Task: estimate the r2SCAN result for orthorhombic InNb<sub>10</sub>Sn<sub>3</sub>Ta<sub>2</sub> in Pmmm, No. 47.
Answer: E<sub>hull</sub> 33 meV/atom, cohesive energy of the solid 5.93 eV per atom, total density of states (TDOS) at E<sub>F</sub> 1.30 per eV per atom, unrenormalized Sommerfeld coefficient γ<sub>0</sub> 49.1 mJ/(mol K²), crystallographic density D<sub>x</sub> 9.80 g/cm3 and spin-orbit-corrected formation energy per atom -0.160 eV per atom

Q: What does r2SCAN give for monoclinic BGeNi<sub>4</sub> in C2/c, No. 15?
A: The E<sub>hull</sub> is 45 meV/atom, the cohesive energy of the solid is 5.02 eV per atom, the total density of states (TDOS) at E<sub>F</sub> is 0.53 per eV per atom, the unrenormalized Sommerfeld coefficient γ<sub>0</sub> is 7.44 mJ/(mol K²) and the crystallographic density D<sub>x</sub> is 8.57 g/cm3.

Q: What does r2SCAN give for hexagonal As<sub>2</sub>In<sub>2</sub>Mg in P6<sub>3</sub>/mmc, No. 194?
A: The E<sub>hull</sub> is 62 meV/atom, the cohesive energy of the solid is 2.86 eV per atom, the total density of states (TDOS) at E<sub>F</sub> is 0.07 per eV per atom, the unrenormalized Sommerfeld coefficient γ<sub>0</sub> is 0.85 mJ/(mol K²) and the crystallographic density D<sub>x</sub> is 5.40 g/cm3.

Task: estimate the r2SCAN result for rhombohedral Au<sub>4</sub>GeMg<sub>2</sub>Zn in R-3m, No. 166.
Answer: E<sub>hull</sub> 85 meV/atom, cohesive energy of the solid 3.12 eV per atom, total density of states (TDOS) at E<sub>F</sub> 0.28 per eV per atom, unrenormalized Sommerfeld coefficient γ<sub>0</sub> 5.28 mJ/(mol K²), crystallographic density D<sub>x</sub> 11.82 g/cm3 and spin-orbit-corrected formation energy per atom -0.310 eV per atom

Q: What does r2SCAN give for hexagonal B<sub>2</sub>Co<sub>3</sub>Gd in P6/mmm, No. 191?
A: The E<sub>hull</sub> is 36 meV/atom, the cohesive energy of the solid is 5.47 eV per atom, the total density of states (TDOS) at E<sub>F</sub> is 0.34 per eV per atom, the unrenormalized Sommerfeld coefficient γ<sub>0</sub> is 4.86 mJ/(mol K²) and the crystallographic density D<sub>x</sub> is 9.06 g/cm3.

Task: estimate the r2SCAN result for MnGaB in Cmmm.
Answer: E<sub>hull</sub> 86 meV/atom, total density of states (TDOS) at E<sub>F</sub> 0.27 per eV per atom, unrenormalized Sommerfeld coefficient γ<sub>0</sub> 1.92 mJ/(mol K²) and crystallographic density D<sub>x</sub> 6.43 g/cm3

Q: What does r2SCAN give for rhombohedral Pd<sub>2</sub>Si (palladium silicide) in R-3m, No. 166?
A: The E<sub>hull</sub> is 85 meV/atom, the cohesive energy of the solid is 4.89 eV per atom, the total density of states (TDOS) at E<sub>F</sub> is 0.22 per eV per atom, the unrenormalized Sommerfeld coefficient γ<sub>0</sub> is 1.53 mJ/(mol K²) and the crystallographic density D<sub>x</sub> is 9.00 g/cm3.
Experimentally, Pd2Si (P-62m) has a Sommerfeld coefficient of 1.659 mJ/(mol K²) (low-temperature specific heat). Experimentally, Pd2Si (hexagonal, large cell, P-62m) has a density of 9.46 g/cm³.

Q: What does r2SCAN give for Y2Ni3PtGe4 in P-4m2?
A: The E<sub>hull</sub> is 3 meV/atom, the cohesive energy of the solid is 5.12 eV per atom, the total density of states (TDOS) at E<sub>F</sub> is 0.42 per eV per atom, the unrenormalized Sommerfeld coefficient γ<sub>0</sub> is 9.9 mJ/(mol K²), the crystallographic density D<sub>x</sub> is 8.56 g/cm3 and the spin-orbit-corrected formation energy per atom is -0.775 eV per atom.

Task: estimate the r2SCAN result for SrIr4Zn8 in I4/mmm.
Answer: E<sub>hull</sub> 15 meV/atom, cohesive energy of the solid 3.56 eV per atom, total density of states (TDOS) at E<sub>F</sub> 0.35 per eV per atom, unrenormalized Sommerfeld coefficient γ<sub>0</sub> 10.7 mJ/(mol K²), crystallographic density D<sub>x</sub> 11.06 g/cm3 and spin-orbit-corrected formation energy per atom -0.315 eV per atom

Task: estimate the r2SCAN result for monoclinic CoFeGeSi in P2<sub>1</sub>, No. 4.
Answer: E<sub>hull</sub> 146 meV/atom, cohesive energy of the solid 4.63 eV per atom, total density of states (TDOS) at E<sub>F</sub> 0.30 per eV per atom, unrenormalized Sommerfeld coefficient γ<sub>0</sub> 2.84 mJ/(mol K²) and crystallographic density D<sub>x</sub> 7.78 g/cm3

Task: estimate the r2SCAN result for orthorhombic AgCaLaSi<sub>3</sub> in Fmmm, No. 69.
Answer: E<sub>hull</sub> 0.0 meV/atom, cohesive energy of the solid 4.45 eV per atom, total density of states (TDOS) at E<sub>F</sub> 0.41 per eV per atom, unrenormalized Sommerfeld coefficient γ<sub>0</sub> 5.82 mJ/(mol K²) and crystallographic density D<sub>x</sub> 4.65 g/cm3

Q: What does r2SCAN give for orthorhombic Al<sub>4</sub>Sr<sub>3</sub>Zn in Pmmn, No. 59?
A: The E<sub>hull</sub> is 14 meV/atom, the cohesive energy of the solid is 2.93 eV per atom, the total density of states (TDOS) at E<sub>F</sub> is 0.24 per eV per atom, the unrenormalized Sommerfeld coefficient γ<sub>0</sub> is 4.48 mJ/(mol K²) and the crystallographic density D<sub>x</sub> is 3.23 g/cm3.